Calculated properties

## Ca₂PdN₂ (I4/mmm, #139)
PBEsol results
average volume per atom: 15.4 Å^3/atom

## Ag₂BiCuSe₄(111) (I4̄2m, #121)
r²SCAN+rVV10 results
E_surf: 0.42 J/m^2